First-principles data

[DFT-r2SCAN] La3CuAg (Cmcm): electrons per atom (filled shells, Ag 4d) = 9.7, band centre from the Fermi level (filled shells, Ag 4d) = -5.23 eV
[r²SCAN+rVV10] CsLiZrBr6 (P-31c): electrons per atom (filled shells, Cs 5p) = 6.0, band centre from the valence band top (filled shells, Cs 5p) = -6.52 eV, electrons per atom (filled shells, Zr 4d) = 2.5, electrons per atom (filled shells, Br 4p) = 5.5, band centre from the valence band top (filled shells, Br 4p) = -1.20 eV
[DFT-r2SCAN] PdIr5Mo2 (Amm2): electrons per atom (filled shells, Mo 4d) = 5.1, band centre from the Fermi level (filled shells, Mo 4d) = -3.67 eV, electrons per atom (filled shells, Ir 5d) = 7.8, band centre from the Fermi level (filled shells, Ir 5d) = -3.94 eV, electrons per atom (filled shells, Pd 4d) = 9.1, band centre from the Fermi level (filled shells, Pd 4d) = -4.31 eV
[DFT-r2SCAN] Li4BH10N3 (I2_13): electrons per atom (filled shells, B 2p) = 2.9, band centre from the valence band top (filled shells, B 2p) = -2.78 eV, electrons per atom (filled shells, N 2p) = 4.6, band centre from the valence band top (filled shells, N 2p) = -2.37 eV, electrons per atom (filled shells, H 1s) = 0.7, band centre from the valence band top (filled shells, H 1s) = -4.41 eV